DFT results

NbIr2 (I41/amd) was studied in DFT-PBEsol, where its unit cell volume (24 atoms) equals 359.8 Å³ and its volume per atom equals 14.99 Å³. Within DFT (r2SCAN), Ge1 Ti7 (P$\bar{6}$m2, No. 187) is found to have a conventional cell volume (Z = 3) of 403.7 Å³. Within DFT-PBEsol, Lu1 Na1 O2 (C2/m, No. 12) is found to have a unit cell volume of 304.3 Å³, a number of formula units Z of 6 and a volume per atom of 12.68 Å³. Within DFT (r2SCAN), NaCd4Sb3 (R-3m) is found to have a unit cell volume (hexagonal axes) of 698.6 Å³ and a number of formula units Z of 3. Within DFT (LDA), Ag1 Co1 Cr1 Fe1 (F$\bar{4}$3m, No. 216) (remark: doubtful) is found to have a conventional cell volume of 195.7 Å³, a number of atoms in the cell of 16 and a volume per atom of 12.23 Å³. As2 Au1 Bi2 Hg1 (Pm, No. 6) was studied in DFT (r2SCAN), where its conventional cell volume equals 155.6 Å³ and its number of atoms in the cell equals 6. Within DFT (r2SCAN), NiSi2 (Fm-3m) is found to have a cell volume (Z = 4) of 156.0 Å³. Within DFT (r2SCAN), Al1 In1 Se8 W2 (Cm, No. 8) is found to have a volume of the unit cell of 550.2 Å³, a number of formula units Z of 2 and a volume per atom of 22.93 Å³. Within r²SCANh, Ge1 Mg11 O36 Zn24 (Fmm2, No. 42) is found to have a volume of the unit cell of 3407 Å³ and a number of atoms in the cell of 288. Within DFT-PBEsol, ordered Al$_{0.5}$Ga$_{0.5}$As (P1, No. 1) is found to have a cell volume (16 atoms) of 367.9 Å³. Within SCAN, ScIn3N4 (P-43m) is found to have a unit cell volume of 122.1 Å³, a number of atoms in the cell of 8 and a volume per atom of 15.26 Å³. orthorhombic distrontium silicide was studied in r²SCAN+rVV10, where its conventional cell volume (Z = 4) equals 394.7 Å³.